Simulation summary

When BaCuAs2O7 [P2_1/c] is calculated with r2SCAN+U, the unit cell volume is 640.2 Å³ and the number of formula units Z is 4.